First-principles data

* Zr6C2O [Pnnm, #58], (010)-oriented surface: r2SCAN workfunction 2.97 eV
* C14 Ir2Mg, (0001)-oriented surface, a half layer of Ir termination above Mg: r2SCAN workfunction 3.45 eV
* Mo4W2TaTi2 [C2/m, #12], (100)-oriented surface, 12.7 Å film: HSE12s workfunction 4.23 eV
* NiBi2O6 [P4_2/mnm, #136], (001)-oriented surface, NiO2 termination above BiO2: r2SCAN workfunction 6.76 eV
* Zr5AlSn3 [P63/mcm], (0001) surface, ending in Zr3Sn3 over Zr2Al: r2SCAN workfunction 4.06 eV
* CsN2O6 [C2/c, #15], (22-1)-oriented surface: r2SCAN workfunction 6.76 eV
* CoNiAsO6 [P-31c, #163], (2-1-12)-oriented surface, a half layer of NiO2 termination above 2 O: r2SCAN workfunction 6.91 eV
* ZrCr2S4, slab cut parallel to the (001) plane, about 11 Å thick (on the ordered crystal's own axes): LDA workfunction 4.71 eV
* Sc5CS4 [I4/m, #87], (001)-oriented surface: r2SCAN workfunction 2.75 eV
* Ir2Fe [C2/m, #12], (100)-oriented surface, 9.3 Å film: r2SCAN (remark: not the ground state; doubtful) workfunction 5.02 eV
* Ti8CN2 [C2/m, #12], (001)-oriented surface: r2SCAN workfunction 4.22 eV
* BiGd2O2 [I4/mmm, #139], (100)-oriented surface, 3.9 Å film: PBEsol (remark: doubtful) workfunction 4.42 eV